Calculated properties

## NpAl3 (Pm-3m)
r²SCAN results
conventional cell volume (4 atoms): 77.68 Å³
volume per atom: 19.42 Å³

## NaLi3Pt2Bi2 (R3m)
r²SCAN results
volume of the unit cell (hexagonal axes): 434.4 Å³
number of formula units Z: 3
volume per atom: 18.10 Å³

## rhombohedral Ag₂TaSbO₆ (No. 148)
r²SCAN results
volume of the unit cell (hexagonal axes): 358.5 Å³
number of atoms in the cell: 30
volume per atom: 11.95 Å³

## Zr2ON2 (P1)
r²SCAN results
unit-cell volume: 522.0 Å³
number of atoms in the cell: 40

## orthorhombic TiRu₄Ge₃ (titanium ruthenium germanide) (No. 47)
r²SCAN results
volume of the unit cell: 110.2 Å³
number of atoms in the cell: 8

## monoclinic Cd₃PI₃ (No. 6)
WC results
unit-cell volume (Z = 1): 248.1 Å³

## trigonal CaPd₆Bi₂ intermetallic (No. 164)
r²SCAN results
unit cell volume (9 atoms): 169.9 Å³

## NiZnGa4 (C2/m)
PET-OMat-S (machine-learned potential) results
unit-cell volume (12 atoms): 204.8 Å³

## triclinic SrAlSi₅O₂N₇ (No. 1)
r²SCAN results
cell volume (Z = 1): 195.4 Å³

## trigonal SrMgZnF₆ (strontium magnesium zinc fluoride) (No. 149)
LDA+U results
unit cell volume: 118.7 Å³
number of atoms in the cell: 9

## orthorhombic MnSb (manganese monoantimonide) (No. 63)
PET-OMat-S (machine-learned potential) results
remark: doubtful
conventional cell volume: 161.1 Å³
number of formula units Z: 4
volume per atom: 20.14 Å³

## tetragonal Co₃Si (cobalt silicide) (No. 140)
GGA-PBEsol results
cell volume: 164.4 Å³
number of formula units Z: 4

## rhombohedral Ge₃Si (No. 160)
GGA-PBEsol results
cell volume V (hexagonal axes): 270.1 Å³
number of formula units Z: 3

## tetragonal ordered Cd₀.₈Hg₀.₂Se (No. 119)
Stillinger-Weber (force field) results
unit cell volume (20 atoms): 555.5 Å³

## orthorhombic Ba₂Sb₂O₇ (No. 74)
r²SCAN results
conventional cell volume (44 atoms): 652.1 Å³
volume per atom: 14.82 Å³

## tetragonal Ba₃Sb (barium antimonide) (No. 139)
r²SCAN results
unit-cell volume (Z = 4): 799.5 Å³

## Cd6FeO8 (I4/mmm)
r²SCAN results
unit cell volume: 399.3 Å³
number of formula units Z: 2

## cubic W (wolfram) (No. 229)
GFN1-xTB (tight binding) results
unit-cell volume: 34.18 Å³
number of atoms in the cell: 2

## monoclinic Co₂Ni₂IrAl₅ intermetallic (No. 12)
MACE-MPA-0 (machine-learned potential) results
cell volume V (20 atoms): 245.8 Å³
volume per atom: 12.29 Å³

## monoclinic Mg₂Pb₂P₃As (No. 5)
LDA results
unit cell volume (16 atoms): 423.9 Å³

## wurtzite AlN (P63mc)
PET-OMat-S+D3(BJ) (machine-learned potential) results
conventional cell volume: 41.61 Å³
number of atoms in the cell: 4

## hexagonal Ti₄In₃ intermetallic (No. 176)
r²SCAN results
volume of the unit cell: 269.2 Å³
number of formula units Z: 2
volume per atom: 19.23 Å³

## Ca2Al3GaB4O14 (R3)
MACE-MPA-0 (machine-learned potential) results
unit cell volume (hexagonal axes, 72 atoms): 980.7 Å³

## ZnCdAl2Ga2O8 (C2/m)
r²SCAN results
unit cell volume: 291.8 Å³
number of formula units Z: 2